r²SCAN+U predicts that ordered Ba0.5Sr0.5Fe2O4 [P-31m, trigonal] has an average Bader volume per Ba atom of 24.1 Å3, an average Bader volume per Sr atom of 17.4 Å3, an average Bader volume per Fe atom of 9.8 Å3 and an average Bader volume per O atom of 16.0 Å3.
r²SCAN+rVV10 gives Ca4MgTe5 [R-3m] an rms displacement of Ca along c at 298 K of 0.109 angstrom, a root-mean-square displacement of calcium perpendicular to the c axis at 298 K of 0.107 angstrom, an rms displacement of Mg along c at 298 K of 0.132 angstrom, a root-mean-square displacement of magnesium perpendicular to the c axis at 298 K of 0.131 angstrom, an rms displacement of Te along c at 298 K of 0.099 angstrom and a root-mean-square displacement of tellurium perpendicular to the c axis at 298 K of 0.102 angstrom.
r²SCAN shifted to the HSE06 gap gives Lu5GaS9 [P-1, triclinic] a zero-frequency electronic refractive index of 2.36, an ε_inf of 5.58, a RI at 589 nm of 2.49, a static electronic birefringence of 0.033, an optical anisotropy Δn (589 nm) of 0.039 and an Abbe no. of 14.
AM05 predicts that InGa5B2Sb8 [R3m] (-3% uniaxial strain along [11-20]) has a computed band-gap energy of 0.00 eV.
HSE06 with spin–orbit coupling predicts that negative charge carriers (e⁻) in La4PdO7 [C2/m, monoclinic] has a peak relaxation-time-normalized power factor at 300 K of 14 ×10¹⁰ W/(m K² s), a peak relaxation-time-normalized power factor at 600 K of 32 ×10¹⁰ W/(m K² s) and a peak relaxation-time-normalized power factor at 900 K of 46 ×10¹⁰ W/(m K² s).
r2SCAN gives Mn5Al2B2 [Cmce] a 3d-projected local density of states at the Fermi level per eV per manganese atom of 0.52, a 3p-projected local density of states at the Fermi level per eV per aluminum atom of 0.15 and a 2p-projected local density of states at the Fermi level per eV per boron atom of 0.099.
rSCAN predicts that InGa5AsBi5 [P3m1, trigonal] has a computed band-gap energy of 0.00 eV.
PBEsol predicts that ordered Ba0.375Sr0.625Sn2 [Pm, monoclinic] has a mean separation ⟨d⟩ between barium and its 9 closest neighbors of 3.504 angstrom and a mean separation ⟨d⟩ between strontium and its 9 closest neighbors of 3.492 angstrom.
HSE06 gives PtSi2O4 [P2_1/c, monoclinic] (-2% uniaxial strain along [100]) a computed band-gap energy of 2.06 eV.
HSE06 predicts that ordered CsMg0.5Zn1.5F6 [R-3m, rhombohedral] has a size of the largest magnetic moment inside any zinc atomic sphere of 0.20 Bohr magnetons and a size of the largest magnetic moment inside any fluorine atomic sphere of 0.14 Bohr magnetons.
r²SCAN with spin–orbit coupling predicts that RbAgBrF [P-6m2, hexagonal] has a VB spin splitting of 72 meV and an energy separation of the spin-split conduction bands of 0.00 meV.
r2SCAN gives Ti5GaSi2 [I4/mcm, tetragonal] a D(EF) of 0.66 per eV per atom.
r2SCAN gives La6ScAg5 [Cmmm, orthorhombic] an elastic stiffness constant C11 of 72.1 GPa, an elastic stiffness constant C12 of 33.3 GPa, an elastic stiffness constant C13 of 46.1 GPa, an elastic stiffness constant C22 of 73.4 GPa, an elastic stiffness constant C23 of 37.3 GPa and an elastic stiffness constant C33 of 64.9 GPa.
r²SCAN+U predicts that CaCo2F6 [P-31m, trigonal] has a vibrational Helmholtz free energy at 50 K of 48 meV per atom, a vibrational Helmholtz free energy at 100 K of 46 meV per atom, a vibrational Helmholtz free energy at 200 K of 34 meV per atom, a vibrational Helmholtz free energy at 298 K of 14 meV per atom, a vibrational Helmholtz free energy at 600 K of -90 meV per atom and a vibrational Helmholtz free energy at 1000 K of -285 meV per atom.
HSE06 predicts that LiCa2ScSe4 [P2/m, monoclinic] has a computed direct gap Eg^dir of 1.81 eV, a computed fundamental gap including spin–orbit effects of 1.67 eV and a computed min. direct gap (incl. SOC) of 1.67 eV.
r²SCAN+rVV10 with HSE06 band edges predicts that monolayer TiS3 on Ni(110) (remark: the sheet didn't stay whole; this method failed a lab check: a barrier's change between two contacts, against spectra) has a Schottky barrier Φn of 0.253 eV and a Schottky barrier Φp of 0.862 eV.
r2SCAN gives LaCo4 [I4/mmm, tetragonal] an abs. cross section per particle volume (small sphere in water, 400–700 nm) of 16 μm²/μm³ and an abs. cross section per particle volume (small sphere in water, 700–1350 nm) of 4.7 μm²/μm³.
r2SCAN predicts that Zr3GaCN [P-3m1, trigonal] has an elastic stiffness constant C11 of 321 GPa, an elastic stiffness constant C12 of 91.0 GPa, an elastic stiffness constant C13 of 99.5 GPa, an elastic stiffness constant C33 of 274 GPa, an elastic stiffness constant C44 of 111 GPa and an elastic stiffness constant C14 of 5.2 GPa.
HSE06 gives a molybdenum interstitial defect (Mo(i)) in zinc blende cadmium sulfide [F-43m, cubic] (remark: further charges may be stable) a (+2/+1) defect level above the top of the valence band of 1.42 eV and a (+2/+1) defect level below the bottom of the conduction band of 0.69 eV.
r2SCAN gives Sc6Zn2Al [Immm, orthorhombic] a plasma energy ħω_p of 1.58 eV, a √⟨v_F²⟩ of 1.47 ×10⁵ m/s, a ρλ of 33.1 ×10⁻¹⁶ Ω m², a lowest plasma frequency ωp of 1.36 eV, a largest principal plasma frequency of 1.74 eV and a resistivity scaling figure of merit ρλ for the best axis of 27.9 ×10⁻¹⁶ Ω m².
HSE06 gives silicon-site germanium (Ge(Si)) in ZrCoSi [Pnma, orthorhombic] (25% Ge) a DOS near EF (about ±0.4 eV) of 0.455 states/eV per atom.
r2SCAN predicts that VRh3Zn2 [P4/mmm, tetragonal] has a principal component of the electric field gradient at the vanadium site of 2.52 ×10²¹ V/m², a ηQ(V) of 0.73, an absolute value of eQV_zz/h at the vanadium nucleus of 3.17 MHz, a V NQR frequency ν_NQR (highest line) of 0.641 MHz, a principal component of the electric field gradient at the zinc site of -0.15 ×10²¹ V/m² and a ηQ(Zn) of 0.25.
r2SCAN gives Rh3PtB2 [Pm] an unscreened Drude plasma frequency ħω_p of 4.46 eV, a lowest principal unscreened plasma frequency of 3.74 eV, a lowest volume plasmon energy Ep of 17.17 eV, a plasmonic figure of merit −ε′/ε″ at 633 nm of 0.18, a solar absorptance at zero transmittance of 39 % and a visible transmittance T_vis at a film thickness of 10 nm of 25 %.
r2SCAN predicts that Fe5CoGa2 [Pbam, orthorhombic] has an average partial charge on iron by Bader partitioning of 0.08 e, an average partial charge on cobalt by Bader partitioning of -0.20 e and an average partial charge on gallium by Bader partitioning of -0.10 e.
PBEsol gives ordered Cd0.8Mg0.2S0.8Se0.2 [R3m, rhombohedral] a lowest optical phonon frequency at Γ (imaginary shown as negative) of 28.22 cm-1.
r2SCAN gives SrAgGa2Ge [Imm2] a dNN(Ga–Ge) of 2.52 angstrom, a dNN(Ag–Ga) of 2.62 angstrom, a smallest gallium–gallium separation d_min of 2.64 angstrom and a dNN(Sr–Ge) of 3.34 angstrom.
r2SCAN predicts that ordered Ni3Sn0.5Si0.5 [P4/mmm, tetragonal] has a d ln M/d ln V of 3.45 and a hydrostatic bulk modulus of 208 GPa.
PBEsol gives HgSnS2 [P4/mmm, tetragonal] a DOS near EF (about ±0.4 eV) of 0.246 states/eV per atom.
r²SCAN+rVV10 shifted to the HSE06 gap gives BaSn4Te5 [Immm, orthorhombic] a refractive index n along [100] at λ = 589 nm of 4.09, a refractive index nb at 589 nm of 3.91 and a refractive index nc at 589 nm of 4.62.
r2SCAN gives LaRh2Pd3 [Cmmm, orthorhombic] a n(La 5d) per atom summed over filled states of 1.9, a centre of gravity of the occupied La 5d states with respect to the Fermi energy of -2.60 eV, a n(La 4f) per atom summed over filled states of 0.2, a centre of gravity of the occupied La 4f states with respect to the Fermi energy of -2.00 eV, a n(Rh 4d) per atom summed over filled states of 8.3 and a centre of gravity of the occupied Rh 4d states with respect to the Fermi energy of -2.17 eV.
r²SCAN with spin–orbit coupling gives MgGa2Te4 [I-4, tetragonal] an electrical conductivity per relaxation time σ/τ of the undoped material at 900 K of 0.00061 ×10¹⁸ per Ω m s.
HSEsol predicts that Co2NiSn [P4/mmm] (on the lattice of Co2NiGa) has a computed band-gap energy of 0.00 eV.